Calculated properties

Y3Zn4Al7 [P-1] / DFT (LDA) / density of states within about 0.4 eV of the Fermi level 0.365 states/eV per atom
Ba2Pd3Sn4Bi [P-4m2] / DFT (r2SCAN) / plasma frequency 3.55 eV / rms Fermi velocity 5.20 ×10⁵ m/s / resistivity times mean free path 22.3 ×10⁻¹⁶ Ω m² / lowest plasma frequency 2.34 eV / highest plasma frequency 4.02 eV / resistivity times mean free path along best axis 18.2 ×10⁻¹⁶ Ω m²
Pb3ZnS3Te [Pm] / SevenNet-0 (machine-learned potential) / formation energy -0.47 eV per atom
KSbPo2 [C2/c] / r²SCAN+rVV10 / mean Bader basin volume (K) 22.9 Å³ / mean Bader basin volume (Sb) 34.4 Å³ / mean Bader basin volume (Po) 52.7 Å³